Calculated properties

We ran r2SCAN+U on paramontroseite VO2 and found that its CIELAB lightness L* is 43, its colour parameter a* is -4, its yellowness (b*) is -11 and its C*_ab is 12.
When CuPbOTe (space group P4/nmm, #129) is calculated with r2SCAN, from the optical spectrum, the Drude plasma frequency is 3.20 eV.
We ran PBEsol on Pb2SbBr (space group R-3m) and found that its elastic constant C44 is 27.15 GPa, its Poisson's ratio (Hill) is 0.285, its longitudinal sound speed in the polycrystalline material is 2.810 km s⁻¹, its S-wave velocity of the polycrystalline material is 1.541 km s⁻¹ and its Debye temperature from elastic constants is 160.6 K.
When InNi4U (space group F-43m, #216) is calculated with r2SCAN, the net spin magnetic moment including spin–orbit interaction is 0.53 μB per formula unit.
We ran r2SCAN on SrLa2Ir (space group R-3m) and found that its Im ε_inter at ħω = 0.5 eV is 55, its Im ε_inter at ħω = 0.75 eV is 49, its Im ε_inter at ħω = 1 eV is 32, its Im ε_inter at ħω = 1.25 eV is 23, its Im ε_inter at ħω = 1.5 eV is 17 and its Im ε_inter at ħω = 2 eV is 6.4.
We ran r2SCAN on Al2CuSc (space group Cmcm, #63) and found that its elastic constant C44 is 69.5 GPa, its elastic constant C55 is 111 GPa and its elastic constant C66 is 62.9 GPa.
When Pd3NiZrHf2As4 (space group Pm, #6) is calculated with r2SCAN, the free-carrier plasma frequency is 0.91 eV, the r.m.s. Fermi speed is 2.31 ×10⁵ m/s, the product of electrical resistivity ρ and carrier mean free path λ is 152 ×10⁻¹⁶ Ω m², the ω_p,min is 0.65 eV, the maximum Drude plasma frequency is 1.06 eV and the resistivity–mean free path product along the best axis is 100 ×10⁻¹⁶ Ω m².
We ran r2SCAN+rVV10 on a VS2 contact to SnSe monolayer and found that its unrelaxed work of adhesion is 0.418 J/m², its interlayer spacing at the contact is 3.12 angstrom, its work function Φ of the contact is 5.68 eV and its sheet-induced vacuum level shift is -0.812 eV.
When Ti2WMoSi4 (space group Pmm2, #25) is calculated with r2SCAN, the DOS within ~0.2 eV of E_F is 0.430 states/eV per atom.
We ran r2SCAN on Cu2ErPrO2S2 (space group P4mm, #99) and found that its average volume per atom is 15.7 Å³/atom.
When CrTi4 (space group I4/m, #87) ((001) in-plane biaxial strain of -1.5%) is calculated with PBEsol, the frequency of the lowest Γ-point optical mode (negative values denote imaginary frequencies) is 50.66 cm⁻¹.
When InVO4 (space group Pnc2) is calculated with r2SCAN, the elastic constant C11 is 290 GPa, the elastic constant C12 is 152 GPa, the elastic constant C13 is 99.5 GPa, the elastic constant C22 is 221 GPa, the elastic constant C23 is 101 GPa and the elastic constant C33 is 160 GPa.